DFT results

TaMo4Si3 in I4/mcm, #140 / r²SCAN / magnitude of CQ(Mo) 2.74 MHz / highest zero-field quadrupole resonance frequency of the Mo nuclei 0.807 MHz
K2SrP2O6 in C2/m / r²SCAN / magnitude of CQ(Sr) 13.8 MHz / highest zero-field quadrupole resonance frequency of the Sr nuclei 2.30 MHz / zz component of the P electric-field-gradient tensor in its principal axis system -0.72 ×10²¹ V/m² / ηQ(P) 0.36
CaMn2As2 in I4/mmm, #139 / r²SCAN / magnitude of CQ(Mn) 20.9 MHz / highest zero-field quadrupole resonance frequency of the Mn nuclei 6.27 MHz / zz component of the As electric-field-gradient tensor in its principal axis system 0.173 ×10²¹ V/m² / ηQ(As) 0.00 / magnitude of CQ(As) 1.30 MHz / highest zero-field quadrupole resonance frequency of the As nuclei 0.649 MHz
HfIrAuZn in I-4m2, #119 / r²SCAN / magnitude of CQ(Zn) 3.58 MHz / highest zero-field quadrupole resonance frequency of the Zn nuclei 1.08 MHz
Mn2Zn in I4/mmm, #139 / r²SCAN / magnitude of CQ(Zn) 0.870 MHz / highest zero-field quadrupole resonance frequency of the Zn nuclei 0.261 MHz
BaAu3Ga in P4/nmm, #129 / r²SCAN / magnitude of CQ(Ga) 10.0 MHz / highest zero-field quadrupole resonance frequency of the Ga nuclei 5.01 MHz
BaPd2Zn9 in I4_1/amd, #141 / r²SCAN / magnitude of CQ(Pd) 78.8 MHz / highest zero-field quadrupole resonance frequency of the Pd nuclei 22.9 MHz
Ba3In2Ga2 in Immm, #71 / r²SCAN / magnitude of CQ(Ga) 20.6 MHz / highest zero-field quadrupole resonance frequency of the Ga nuclei 10.8 MHz
Cs2Li2SrBr6 in C2/m, #12 / r2SCAN+rVV10 / magnitude of CQ(Li) 0.231 MHz / highest zero-field quadrupole resonance frequency of the Li nuclei 0.115 MHz / zz component of the Sr electric-field-gradient tensor in its principal axis system -2.49 ×10²¹ V/m² / ηQ(Sr) 0.14 / magnitude of CQ(Sr) 18.4 MHz / highest zero-field quadrupole resonance frequency of the Sr nuclei 3.06 MHz
CoPdIn2 in P4/mmm / r²SCAN / magnitude of CQ(Pd) 8.02 MHz / highest zero-field quadrupole resonance frequency of the Pd nuclei 2.41 MHz / zz component of the In electric-field-gradient tensor in its principal axis system 0.57 ×10²¹ V/m² / ηQ(In) 0.00 / magnitude of CQ(In) 10.6 MHz / highest zero-field quadrupole resonance frequency of the In nuclei 1.76 MHz
PdPt14Ge in Cmmm, #65 / r²SCAN / magnitude of CQ(Ge) 20.0 MHz / highest zero-field quadrupole resonance frequency of the Ge nuclei 3.33 MHz
C13H24ClNO in P-1 / r2SCAN+rVV10 / magnitude of CQ(N) 0.223 MHz / highest zero-field quadrupole resonance frequency of the N nuclei 0.219 MHz / zz component of the Cl electric-field-gradient tensor in its principal axis system 1.86 ×10²¹ V/m² / ηQ(Cl) 0.50 / magnitude of CQ(Cl) 3.68 MHz / highest zero-field quadrupole resonance frequency of the Cl nuclei 1.91 MHz